Simulation summary

Task: estimate the DFT (r2SCAN) result for Ti2As (space group I4/mmm).
Answer: density 5.94 g/cm³, cohesive energy 5.01 eV/atom and states at Fermi level 0.60 per eV per atom

Q: What does DFT (PBE) give for Ta2Ru3RhB4 (space group P1)?
A: The density is 11.82 g/cm³, the energy above competing phases is 14 meV/atom, the cohesive energy is 7.24 eV/atom and the states at Fermi level is 0.78 per eV per atom.

Q: What does r2SCAN+rVV10 give for Sr2ThC6 (space group P2_1/c)?
A: The density is 4.97 g/cm³, the energy above competing phases is 16 meV/atom, the cohesive energy is 6.49 eV/atom and the states at Fermi level is 0.18 per eV per atom.

Task: estimate the r2SCAN+rVV10 result for Fe2OCl4 (space group C2/m).
Answer: density 2.50 g/cm³, energy above competing phases 91 meV/atom and cohesive energy 3.76 eV/atom

Task: estimate the DFT (PBE) result for Be(HF2)2 (space group I-42d).
Answer: density 1.38 g/cm³, energy above competing phases -14 meV/atom and cohesive energy 4.12 eV/atom

Q: What does r2SCAN+rVV10 give for Tl3B2Cl9 (space group P-1)?
A: The density is 4.18 g/cm³, the energy above competing phases is 69 meV/atom and the cohesive energy is 3.40 eV/atom.

Measurements on BaTi2O5 (monoclinic, C2) find a density of 5.2 g/cm³ (single crystal).
Task: estimate the DFT (r2SCAN) result for BaTi2O5 (space group Cmm2).
Answer: density 5.22 g/cm³ and cohesive energy 6.52 eV/atom

Q: What does DFT (r2SCAN) give for lithium calcium borate (space group P-6c2)?
A: The density is 2.58 g/cm³ and the cohesive energy is 5.90 eV/atom.